{"compound": "alpha-Si2W", "method": "HSE06", "bulk modulus in HSE06 [GPa]": 243, "shear modulus in HSE06 [GPa]": 216, "Young's modulus in HSE06 [GPa]": 499, "experimental value": "bulk modulus 222 GPa, shear modulus 204 GPa, Young's modulus 468 GPa"}